We ran r²SCAN with HSE06 band edges on the point defect $\mathrm{Ca_{i}}$ in rhombohedral Ca$_3$WO$_6$ (space group R$\bar{3}$) (in the growth that favours it most) (remark: further charges may be stable) and found that its formation energy (charge +2, Fermi level at VBM) is -4.23 eV and its formation energy (charge +1, Fermi level at VBM) is -0.50 eV.

We ran r²SCAN with HSE06 band edges on the point defect $\mathrm{Mn_{Zr}}$ in alpha-ZrW$_2$O$_8$ (in the growth that favours it most) (remark: further charges may be stable) and found that its formation energy (charge +1, Fermi level at VBM) is 0.25 eV, its formation energy (charge -1, Fermi level at VBM) is 4.05 eV and its formation energy (charge -2, Fermi level at VBM) is 7.57 eV.

When the point defect $\mathrm{Si_{Al}}$ in rhombohedral ZnAl$_{10}$O$_{16}$ (space group R3m) (site 3a at 0 0 0.31, in the growth that favours it most) is calculated with r²SCAN with HSE06 band edges (remark: further charges may be stable), the formation energy (charge +1, Fermi level at VBM) is -2.82 eV.

We ran r²SCAN with HSE06 band edges on the point defect $\mathrm{H_{i}}$ in orthorhombic AlSiP$_3$ (space group Pnma) (in the growth that favours it most) and found that its formation energy (charge +1, Fermi level at VBM) is 0.97 eV and its formation energy (charge -1, Fermi level at VBM) is 2.42 eV.

We ran r²SCAN+rVV10 with HSE06 band edges on the point defect $\mathrm{Gd_{Ti}}$ in rhombohedral TiS$_2$ (space group R$\bar{3}$m) (in the growth that favours it most) (remark: further charges may be stable) and found that its formation energy (charge +1, Fermi level at VBM) is 2.59 eV and its formation energy (charge -1, Fermi level at VBM) is 1.94 eV.

When the point defect $\mathrm{H_{i}}$ in rhombohedral Mg$_3$WO$_6$ (space group R$\bar{3}$) (in the growth that favours it most) is calculated with r²SCAN with HSE06 band edges, the formation energy (charge +1, Fermi level at VBM) is -2.27 eV, the formation energy (charge 0, Fermi level at VBM) is 1.37 eV and the formation energy (charge -1, Fermi level at VBM) is 5.99 eV.

When interstitial Sr in Sr2ZnS3 (space group Pnma) (in the growth that favours it most) is calculated with r²SCAN with HSE06 band edges (remark: further charges may be stable), the formation energy (charge +2, Fermi level at VBM) is -0.08 eV.

We ran r²SCAN with HSE06 band edges on the point defect $\mathrm{Sn_{Ga}}$ in tetragonal MgGa$_2$SiN$_4$ (space group I$\bar{4}$2m) (in the growth that favours it most) (remark: further charges may be stable) and found that its formation energy (charge +1, Fermi level at VBM) is -0.63 eV and its formation energy (charge -1, Fermi level at VBM) is 7.79 eV.

When the point defect $\mathrm{N_{S}}$ in 2H-SnS$_2$ (in the growth that favours it most) is calculated with r²SCAN+rVV10 with HSE06 band edges (remark: further charges may be stable), the formation energy (charge +2, Fermi level at VBM) is 1.79 eV, the formation energy (charge 0, Fermi level at VBM) is 3.20 eV and the formation energy (charge -1, Fermi level at VBM) is 4.55 eV.

We ran r²SCAN with HSE06 band edges on the point defect $\mathrm{Mg_{i}}$ in trigonal Mg$_4$Sb$_2$O$_9$ (space group P$\bar{3}$c1) (in the growth that favours it most) (remark: further charges may be stable) and found that its formation energy (charge +2, Fermi level at VBM) is -3.87 eV.

When the point defect $\mathrm{v_{O}}$ in inverse spinel MgGa$_2$O$_4$ (space group P4$_1$22) (site 8d at 0.01 0.26 0.75, in the growth that favours it most) is calculated with r²SCAN with HSE06 band edges (remark: further charges may be stable), the formation energy (charge +2, Fermi level at VBM) is -3.90 eV, the formation energy (charge +1, Fermi level at VBM) is -1.09 eV and the formation energy (charge 0, Fermi level at VBM) is 1.80 eV.

We ran r²SCAN+rVV10 with HSE06 band edges on the point defect $\mathrm{v_{S}}$ in cubic ordered Hg$_{0.75}$Zn$_{0.25}$S (space group P$\bar{4}$3m) (in the growth that favours it most) and found that its formation energy (charge +2, Fermi level at VBM) is -0.31 eV, its formation energy (charge 0, Fermi level at VBM) is 1.03 eV, its formation energy (charge -1, Fermi level at VBM) is 2.79 eV and its formation energy (charge -2, Fermi level at VBM) is 4.08 eV.

We ran r²SCAN+rVV10 with HSE06 band edges on the point defect $\mathrm{Zr_{La}}$ in orthorhombic BaLaAuSeS$_2$ (space group Cmcm) (in the growth that favours it most) (remark: further charges may be stable) and found that its formation energy (charge +1, Fermi level at VBM) is 0.11 eV, its formation energy (charge 0, Fermi level at VBM) is 1.87 eV and its formation energy (charge -1, Fermi level at VBM) is 4.55 eV.

When the point defect $\mathrm{Sr_{Ag}}$ in monoclinic BaAg$_2$PdF$_6$ (space group C2/m) (in the growth that favours it most) is calculated with r²SCAN with HSE06 band edges (remark: further charges may be stable), the formation energy (charge +1, Fermi level at VBM) is -0.05 eV and the formation energy (charge 0, Fermi level at VBM) is 1.71 eV.

We ran r²SCAN+rVV10 with HSE06 band edges on the point defect $\mathrm{Ho_{Sr}}$ in tetragonal Sr$_4$SbAsO (space group I4mm) (site 4b at 0 0.5 0.16, in the growth that favours it most) (remark: further charges may be stable) and found that its formation energy (charge +1, Fermi level at VBM) is -0.82 eV and its formation energy (charge 0, Fermi level at VBM) is 0.91 eV.

We ran r²SCAN with HSE06 band edges on the point defect $\mathrm{Cr_{Cu}}$ in monoclinic Cu$_2$HgGeSe$_2$S$_2$ (space group C2) (in the growth that favours it most) (remark: further charges may be stable) and found that its formation energy (charge +3, Fermi level at VBM) is 1.70 eV and its formation energy (charge +1, Fermi level at VBM) is 0.88 eV.

When the point defect $\mathrm{Si_{As}}$ in skutterudite IrAs$_3$ (in the growth that favours it most) is calculated with r²SCAN with HSE06 band edges, the formation energy (charge 0, Fermi level at VBM) is -0.07 eV and the formation energy (charge -1, Fermi level at VBM) is -0.07 eV.

We ran r²SCAN with HSE06 band edges on the point defect $\mathrm{v_{P}}$ in chalcopyrite BeSnP$_2$ (in the growth that favours it most) and found that its formation energy (charge +1, Fermi level at VBM) is 0.94 eV, its formation energy (charge 0, Fermi level at VBM) is 1.61 eV and its formation energy (charge -1, Fermi level at VBM) is 2.78 eV.

We ran r²SCAN with HSE06 band edges on the point defect $\mathrm{v_{Al}}$ in orthorhombic AgAlP$_2$S$_6$ (space group Fdd2) (in the growth that favours it most) (remark: further charges may be stable) and found that its formation energy (charge +2, Fermi level at VBM) is 2.81 eV, its formation energy (charge +1, Fermi level at VBM) is 3.15 eV, its formation energy (charge 0, Fermi level at VBM) is 2.67 eV, its formation energy (charge -1, Fermi level at VBM) is 3.76 eV and its formation energy (charge -3, Fermi level at VBM) is 5.95 eV.

We ran r²SCAN with HSE06 band edges on the point defect $\mathrm{Yb_{Ag}}$ in wurtz-stannite Ag$_2$ZnSiS$_4$ (in the growth that favours it most) (remark: further charges may be stable) and found that its formation energy (charge +1, Fermi level at VBM) is 0.28 eV and its formation energy (charge -1, Fermi level at VBM) is 5.35 eV.

When the point defect $\mathrm{v_{I}}$ in orthorhombic Mg$_8$B$_5$N$_{10}$I (space group Imma) (in the growth that favours it most) is calculated with r²SCAN with HSE06 band edges, the formation energy (charge +1, Fermi level at VBM) is -1.07 eV, the formation energy (charge 0, Fermi level at VBM) is 1.90 eV and the formation energy (charge -1, Fermi level at VBM) is 5.76 eV.

When the point defect $\mathrm{O_{S}}$ in orthorhombic AgPS (space group Pnma) (in the growth that favours it most) is calculated with r²SCAN with HSE06 band edges, the formation energy (charge 0, Fermi level at VBM) is 0.76 eV.

When the point defect $\mathrm{Te_{i}}$ in monoclinic HgZn$_2$Te$_3$ (space group Cc) (in the growth that favours it most) is calculated with r²SCAN+rVV10 with HSE06 band edges, the formation energy (charge +2, Fermi level at VBM) is 2.04 eV, the formation energy (charge +1, Fermi level at VBM) is 2.15 eV, the formation energy (charge 0, Fermi level at VBM) is 2.43 eV, the formation energy (charge -1, Fermi level at VBM) is 4.25 eV and the formation energy (charge -2, Fermi level at VBM) is 5.78 eV.

We ran r²SCAN with HSE06 band edges on the point defect $\mathrm{Li_{i}}$ in orthorhombic Li$_2$MgBr$_4$ (space group Cmmm) (in the growth that favours it most) (remark: further charges may be stable) and found that its formation energy (charge +1, Fermi level at VBM) is -3.56 eV.